Calculated properties

## EuPdGe (P2$_1$/c)
r²SCAN results
unit-cell volume: 263.4 Å³
number of formula units Z: 4

## Pt$_5$Al$_7$ (Amm2)
MACE-MPA-0 (machine-learned potential) results
unit-cell volume (24 atoms): 368.1 Å³

## Co3NiSi8 (Pmmm)
GGA-PBE results
unit-cell volume (12 atoms): 154.9 Å³

## Hg$_4$Zn$_2$Se$_5$Te (P3m1)
r²SCAN results
remark: doubtful
unit-cell volume (Z = 1): 339.2 Å³
volume per atom: 28.27 Å³

## Sc2O3 (C2/m)
WC results
unit-cell volume: 238.1 Å³
number of atoms in the cell: 20

## LiSc$_2$O$_3$ (Immm)
r²SCAN results
unit-cell volume: 123.1 Å³
number of formula units Z: 2

## RbNaGe$_2$O$_5$ (P2$_1$/c)
HSE results
unit-cell volume: 600.1 Å³
number of formula units Z: 4
volume per atom: 16.67 Å³

## TaNb3P4 (C2)
GGA-PBEsol results
unit-cell volume: 248.2 Å³
number of atoms in the cell: 16

## YGaCl$_6$ (Fm$\bar{3}$m)
HSE results
unit-cell volume (Z = 4): 991.8 Å³

## CuBeGe2SiAs5 (P1)
HSE results
unit-cell volume (Z = 1): 206.6 Å³

## SbSeCl (P3m1)
r2SCAN+D3(BJ) results
unit-cell volume (Z = 1): 84.24 Å³

## CsRbK$_2$Cd$_4$As$_4$ (C2/m)
optB88-vdW results
unit-cell volume: 752.9 Å³
number of formula units Z: 2

## Cu$_3$Sb (R$\bar{3}$m)
r²SCAN results
unit-cell volume (hexagonal axes): 173.2 Å³
number of formula units Z: 3

## CrOs$_3$Al$_2$ (Cmmm)
SevenNet-0 (machine-learned potential) results
unit-cell volume (Z = 2): 162.1 Å³

## Ti (Fm$\bar{3}$m)
DFT-LDA results
unit-cell volume (4 atoms): 64.54 Å³
volume per atom: 16.14 Å³

## HfZr$_2$Tl$_6$Ga$_3$ (Fmmm)
r²SCAN results
unit-cell volume (48 atoms): 1047 Å³

## In$_3$AlSb$_2$As$_2$ (C2)
r2SCAN+SOC results
unit-cell volume: 481.2 Å³
number of atoms in the cell: 16

## LaAlPb$_2$ (P$\bar{3}$m1)
HSE results
unit-cell volume: 241.1 Å³
number of atoms in the cell: 8
volume per atom: 30.13 Å³

## Ti$_{10}$C$_9$Bi (P3m1)
r²SCAN results
unit-cell volume (Z = 1): 224.0 Å³

## Ag$_8$Hg$_4$NiGe$_3$O$_{16}$ (P1)
r²SCAN results
unit-cell volume: 459.8 Å³
number of formula units Z: 1

## ReAu$_{11}$Bi$_6$Sb$_{12}$Te$_6$ (P$\bar{3}$)
r²SCAN results
unit-cell volume: 950.4 Å³
number of atoms in the cell: 36

## senarmontite (Sb$_2$O$_3$)
r2SCAN+rVV10 results
unit-cell volume: 1366 Å³
number of formula units Z: 16
volume per atom: 17.07 Å³

## K$_2$Cu$_2$SeTe (P$\bar{6}$m2)
HSE results
unit-cell volume (6 atoms): 162.8 Å³

## 2H-CrS$_2$
r2SCAN+D3(BJ) results
unit-cell volume (Z = 2): 97.41 Å³

## MgCo8Al7 (Pm-3m)
revTPSS results
unit-cell volume: 182.6 Å³
number of formula units Z: 1

## O3-type NaCoO$_2$
SevenNet-l3i5 (machine-learned potential) results
unit-cell volume (hexagonal axes, 12 atoms): 118.3 Å³

## Ge$_4$SnSiN$_8$ (I$\bar{4}$)
PET-MAD-S 1.6 (machine-learned potential) results
unit-cell volume (28 atoms): 324.1 Å³

## Li$_2$Si (R$\bar{3}$m)
optB88-vdW results
unit-cell volume (hexagonal axes, 18 atoms): 308.5 Å³

## BeAl$_2$GeAs$_4$ (I$\bar{4}$2m)
r²SCAN results
unit-cell volume (Z = 2): 342.4 Å³

## V$_3$Mn (Cmmm)
HSE03 results
unit-cell volume: 98.10 Å³
number of formula units Z: 2

## Li$_4$Cr$_3$V$_3$O$_{12}$ (P$\bar{1}$)
r2SCAN+U results
unit-cell volume: 211.2 Å³
number of formula units Z: 1
volume per atom: 9.600 Å³

## Rh$_5$InAl$_4$ (P4/mmm)
r²SCAN results
unit-cell volume (10 atoms): 138.7 Å³
volume per atom: 13.87 Å³